Compound	Symmetry	Theory	Remark	Result
Mn-Co-Pd-Ni compound MnCoPdNi	Pmmm, #47	PBE	another spin order may be lower	magnetic moment per formula unit 6.15 μB
K4FeSb3S8	P-1	r2SCAN+rVV10	-	net moment per formula unit 0.00 μB
cesium strontium tin chloride (Cs3SrSnCl7)	I4mm, #107	r2SCAN+rVV10	-	total magnetic moment per formula unit 0.00 μB
AsCe2Sb	R-3m, #166	r2SCAN+rVV10	the magnetic order is undecided	net magnetic moment per formula unit 0.00 μB
wurtzite-stannite Cu2MnS4Si	-	rSCAN	other calculations of this phase find no net moment	total magnetic moment per formula unit 5.00 μB
titanium molybdenum nitride (Ti5MoN6)	P-3m1, #164	r2SCAN	-	total magnetic moment 0.00 μB per formula unit
LiIrAl2	Fm-3m	r2SCAN	-	magnetic moment 0.00 μB/formula unit
nickel palladium arsenide (NiPdAs)	P-62m, #189	r2SCAN+rVV10	-	magnetic moment per formula unit 0.00 μB